DFT results

compound & symmetry & system & functional & remark & result \\
\hline
orthorhombic Y$_{4}$CN & Imma, No. 74 & (110) surface, film thickness 7.5 Å & DFT (LDA) & - & theoretical band gap 0.0 eV \\
tetragonal Ni$_{2}$Sc$_{2}$Y & P4/mbm, No. 127 & - & DFT (r2SCAN) & - & reflectance (450 nm) 56 %; reflectance (550 nm) 54 %; reflectance (633 nm) 59 %; reflectance (650 nm) 59 % \\
La4NiSb & P21/m & - & DFT (r2SCAN) & - & states at the Fermi level per eV per atom of its element (La 5d) 0.85; states at the Fermi level per eV per atom of its element (La 4f) 0.085; states at the Fermi level per eV per atom of its element (Ni 3d) 0.20; states at the Fermi level per eV per atom of its element (Sb 5s) 0.015; states at the Fermi level per eV per atom of its element (Sb 5p) 0.10 \\
tetragonal GdOI & P4/nmm, No. 129 & - & r2SCAN+rVV10 & - & formation energy -3.0 eV/atom \\
hexagonal Ni$_{3}$Mg$_{2}$Ge & P6$_{3}$/mmc, No. 194 & - & DFT (r2SCAN) & - & interband ε2 (3 eV) 11; interband ε2 (5 eV) 7.1 \\
tetragonal AuAg$_{2}$AsS$_{4}$ & I$\bar{4}$, No. 82 & - & DFT (r2SCAN) & - & electrons per atom (filled shells, Ag 4d) 9.8; band centre from the valence band top (filled shells, Ag 4d) -3.40 eV; electrons per atom (filled shells, Au 5d) 9.7; band centre from the valence band top (filled shells, Au 5d) -3.26 eV; electrons per atom (filled shells, As 4s) 1.5; band centre from the valence band top (filled shells, As 4s) -13.35 eV \\
orthorhombic RhZr & Cmcm, No. 63 & - & DFT (r2SCAN) & - & wavelength (dip in reflectance) 410 nm; reflectance (dip in reflectance) 47 % \\
monoclinic C$_{8}$H$_{4}$BrN$_{2}$OTl & P2$_{1}$/c, No. 14 & - & hybrid DFT (HSE06) & - & theoretical least direct gap 3.12 eV; theoretical band gap with spin-orbit coupling 3.00 eV; theoretical least direct gap with spin-orbit coupling 3.10 eV \\
polar orthorhombic ZrO$_{2}$ & - & Sb at the Zr position & r2SCAN with HSE06 band edges & - & transition level above valence band (+1/-1) 3.20 eV; transition level below conduction band (+1/-1) 2.29 eV \\
monoclinic Pt$_{3}$SnSe$_{8}$ & C2/m, No. 12 & - & r2SCAN+rVV10 & - & theoretical gap between filled and empty levels 0.149 eV \\
trigonal V$_{2}$FeBaAgNaO$_{8}$ & P3m1, No. 156 & +2% (0001) biaxial strain, out-of-plane dimension fixed & HSE06+BSE & doubtful: a missing or small moment may come from starting with too little spin, or none & energy of the lowest bright exciton 2.547 eV \\
monoclinic WMgHoLiN$_{4}$ & Pc, No. 7 & - & DFT (r2SCAN) & - & bulk modulus 93 GPa \\
ZrPdSn & Pnma & - & hybrid DFT (HSE06) & - & theoretical band gap 0.0 eV \\
cubic IrRuZrSc & F$\bar{4}$3m, No. 216 & - & DFT (PBEsol) & - & formation energy -0.8 eV/atom \\
triclinic MnYbF$_{6}$ & P$\bar{1}$, No. 2 & - & r2SCAN+U & - & energy above hull 51 meV/atom; density 4.71 g/cm³; formation energy with spin-orbit coupling -3.419 eV/atom \\
orthorhombic YLa$_{2}$ & Immm, No. 71 & - & DFT (r2SCAN) & - & cohesive energy 3.96 eV/atom; density 5.70 g/cm³ \\